{"formula": "Ag(001) on TiO2(110) (brookite structure)", "xc": "r2SCAN+rVV10 with HSE06 band edges", "n-type SBH [eV]": 0.389, "experimental value": "Ag on TiO2: Schottky barrier for electrons = 0.9 eV (film, approximate, after annealing at 250 C in air, I-V)"}